Computed values

ordered InAs0.75P0.25 (P-43m), point defect Co_i
functional: r2SCAN+rVV10
volume that one added Co atom takes up: 16.5 Å³
change of the cell's net moment with one Co atom added: 1.87 μB